hexagonal AlPtMn in No. 194 / r²SCAN / net magnetic moment: 4.01 μB/formula unit
orthorhombic RhCo5 in No. 25 / r²SCAN (remark: another spin order may be lower) / net magnetic moment: 9.86 μB/formula unit
ZrCoHg in P-62m / WC (remark: doubtful) / net magnetic moment: 0.05 μB/formula unit
monoclinic GaSmTe2 in No. 11 / HSE06+D3 (remark: 4f moments left out) / net magnetic moment: 0.00 μB/formula unit
trigonal VNbS3 in No. 147 / r2SCAN+rVV10 / net magnetic moment: 0.00 μB/formula unit
tetragonal GaMnY in No. 129 / r²SCAN / net magnetic moment: 0.00 μB/formula unit
orthorhombic HgTa2Hf2Si in No. 22 / r²SCAN / net magnetic moment: 0.00 μB/formula unit
rhombohedral CuYF6 in No. 166 / PBEsol+SOC (remark: another spin order may be lower) / net magnetic moment: 2.00 μB/formula unit